Simulation summary

r²SCAN predicts that orthorhombic Eu3Ba3NaSi6O20 (Ama2, #40) has a net moment of 0.55 μB per atom.
r²SCAN predicts that Y5Hg4Tl (P4/mmm) has a net moment of 0.00 μB per atom.